Computed values

* MgTi3N4 (Cmmm): r2SCAN, harmonic, at constant volume harmonic heat capacity at 298 K by r2SCAN 144.0 J/(mol K)
* InAsO3 (R3m): r2SCAN, harmonic, at constant volume harmonic heat capacity at 298 K by r2SCAN 96.5 J/(mol K)
* Hf2CN (R-3m): r2SCAN, harmonic, at constant volume harmonic heat capacity at 298 K by r2SCAN 77.2 J/(mol K)
* Y3Te2Se2 (C2/m), element: Y: r2SCAN, harmonic, at constant volume harmonic heat capacity at 298 K by r2SCAN 168.7 J/(mol K)
* Cr5S8 (C2/m): r2SCAN, harmonic, at constant volume harmonic heat capacity at 298 K by r2SCAN 286 J/(mol K)
* orthorhombic yttrium cobaltite (YCoO3): r2SCAN, harmonic, at constant volume harmonic heat capacity at 298 K by r2SCAN 93.5 J/(mol K)
* LiBe2AlGe4S8Cl8 (Cc): r2SCAN, harmonic, at constant volume harmonic heat capacity at 298 K by r2SCAN 516 J/(mol K)
* Ti8N5 (R-3m): r2SCAN, harmonic, at constant volume harmonic heat capacity at 298 K by r2SCAN 244 J/(mol K)